PET-OMat-S (machine-learned potential) run on Na2GeN2 (space group I4/mmm) finished: lowest optical-branch frequency at the BZ center (negative for an imaginary mode) = 106.2 1/cm
r²SCAN run on TiCoGa5 (space group P4/mmm) finished: cell volume per atom = 14.9 Å³ per atom
r²SCAN run on BeAlB (space group F-43m) finished: Al–B nearest-neighbor distance = 2.14 Å, Be–B nearest-neighbor distance = 2.14 Å
r²SCAN+U run on MnTi2(PO4)3 (space group R-3c) (remark: has imaginary modes; may be too low, without LO-TO splitting) finished: highest lattice vibrational frequency = 1071 1/cm